Simulation summary

Formula  Symmetry  Case  lab value  Method  Remark  Result
Ca2CuAu3Al4  P-4m2  -  -  r2SCAN  -  Young's modulus E 65.0 GPa; Poisson ratio (ν) 0.38; D_calc 7.16 g/cm³; bulk modulus (K) 87.1 GPa
Cr1 O7 Sc1 Ta1  P-3m1  -  -  r2SCAN+rVV10  -  volume per atom 14.3 Å^3/atom
O8 P2 Sr1 Ti1  C2/m  -  O8 P2 Sr1 Ti1 (phase not stated): optical gap 3.6 eV (UV absorption edge, UV-Vis absorption)  PBEsol  -  calculated band-gap energy 2.65 eV
La2 S5 Sn1  Pbam  -  -  r2SCAN  -  La 5d orbital occupancy per atom 1.7; La 4f orbital occupancy per atom 0.2; band center ε_4f − E_VBM of occupied La states -2.00 eV; Sn 5s orbital occupancy per atom 1.2; band center ε_5s − E_VBM of occupied Sn states -8.11 eV; Sn 5p orbital occupancy per atom 1.9
B1 Mo1 O3  R-3c  -  -  r2SCANh  -  calculated direct band gap 3.08 eV; D_calc 5.16 g/cm³; E_hull (compound itself excluded from the hull) -20 meV atom⁻¹
Co1 S3 Sb1  Pnma  Cl dopant on a S site, 4c site (0.18, 0.25, 0.49), most favorable growth conditions for this defect  -  r2SCAN with HSE06 band edges  -  defect formation energy at the valence band maximum (q = +1) 0.10 eV; defect formation energy at the valence band maximum (q = 0) 1.15 eV
Ti6MnIr5  Cmmm  -  -  r2SCAN  -  formation energy per atom -0.82 eV atom⁻¹
2H-NbS2  P63/mmc  under biaxial strain of +2.4% in the (0001) plane  -  BEEF-vdW  -  volume per atom 21.7 Å^3/atom
NaCHN4·H2O  Pmma  -  -  r2SCAN  -  band gap E_g neglecting spin-orbit coupling (r2SCAN) 5.06 eV
Ge4 Se3 Te1  Pmn21  H interstitial  -  the study of a defect (r2SCAN+rVV10, against HSE06's band edges)  -  defect formation energy for a midgap Fermi level, minimized over the allowed atomic chemical potentials 1.55 eV
α-Li3BO3  -  missing O atom, 4e site (0.47, 0.14, 0.4)  -  DD-RSH-CAM  -  (1+/2+) thermodynamic transition level above the valence band edge 4.87 eV; (1+/2+) thermodynamic transition level below the conduction band edge 5.14 eV; (0/1+) thermodynamic transition level above the valence band edge 5.39 eV; (0/1+) thermodynamic transition level below the conduction band edge 4.62 eV; (1-/0) thermodynamic transition level above the valence band edge 8.72 eV; (1-/0) thermodynamic transition level below the conduction band edge 1.29 eV
LiSrPuTe3  P21/m  -  -  r2SCAN+rVV10  -  formation energy per atom -1.52 eV atom⁻¹
Ba2PdP3  P21/c  (001) surface, ending in Ba over 2 P  -  r2SCAN+rVV10  -  surface energy per unit area 0.64 J/m^2
BaCoF4  Cc  -  -  r2SCAN+U  -  calculated direct band gap 3.96 eV
Bi2 O9 Si3  P63/m  (10-10) facet, against: GaN  -  r2SCAN  -  surface ionization energy (IE) calculated with a semilocal XC functional 7.87 eV; E_vac − E_CBM (semilocal DFT) 3.42 eV
Bi3 In1 Tl2  P4/mmm  -  -  r2SCAN+D4  -  DOS within ~0.2 eV of E_F 0.445 states/eV per atom
pyrochlore Bi2Ru2O7(111) deposited on fcc Cu(111)  -  -  -  r2SCAN+rVV10  -  work of separation (WoS) 1.88 J/m^2; minimum distance across the interface d_min 2.00 angstrom; Φ(Bi2Ru2O7) − Φ(Cu) 0.56 eV
Ga1 Sc4 Zn1  C2/m  -  -  r2SCAN  -  average Bader charge of Zn -1.66 e; average Bader charge of Ga -1.85 e
Co1 Fe1 Ga1 Ir1  F-43m  -  -  r2SCAN  -  optical dielectric constant (real part, 633 nm) 16; imaginary relative permittivity (2nk) at 633 nm 31
high-pressure clinoenstatite (MgSiO3)  C2/c  antisite Mg on the Si sublattice, under the most favorable growth conditions for the defect  -  r2SCAN with HSE06 band edges  -  defect formation energy at the valence band maximum (q = +2) 3.61 eV; defect formation energy at the valence band maximum (q = +1) 3.89 eV; defect formation energy at the valence band maximum (q = -1) 5.85 eV; defect formation energy at the valence band maximum (q = -2) 8.86 eV
As2 Ba1 Ca2  P-3m1  -  -  r2SCAN+rVV10  -  V_zz(Ba) -0.98 ×10²¹ V/m²; EFG asymmetry (Ba) 0.00; Ba quadrupolar coupling magnitude 5.58 MHz; highest NQR transition frequency for Ba 2.79 MHz; V_zz(Ca) 1.23 ×10²¹ V/m²; EFG asymmetry (Ca) 0.00
TaRu/AlN(0001) stack  -  -  -  r2SCAN with HSE06 band edges  this method failed its lab check  φ_Bn 2.78 eV; φ_Bp 2.82 eV
hexagonal K2MnF6  -  -  -  r2SCAN+U  -  local magnetic moment on Mn 2.50 μ_B
AgUNbO6  P-31c  -  -  r2SCAN  -  band gap E_g neglecting spin-orbit coupling (r2SCAN) 1.35 eV